Calculated properties

| Crystal | Space group | Case | Theory | Remark | Result |
|---|---|---|---|---|---|
| CuScTe2 | C2/m | valence-band holes | HSE06 + SOC | - | thermoelectric power at 300 K and a carrier density of 1e+18 cm⁻³ 339 μV/K; thermoelectric power at 300 K and a carrier density of 1e+19 cm⁻³ 167 μV/K; thermoelectric power at 300 K and a carrier density of 1e+20 cm⁻³ 75 μV/K |
| PdCuSn4 | Fmmm | neutral Cu-on-Sn antisite, 24-atom cell, from the pure elements | DFT (r2SCAN) | doubtful | formation enthalpy 0.18 eV |